{"compound": "Ni3Si", "space_group": "Pm-3m", "method": "r²SCAN0", "volume of the unit cell [Å³]": 40.48, "number of formula units Z": 1}
{"compound": "scandium tantalate (ScTaO4)", "space_group": "#65", "method": "SevenNet-0 (machine-learned potential)", "unit cell volume (Z = 2) [Å³]": 146.9}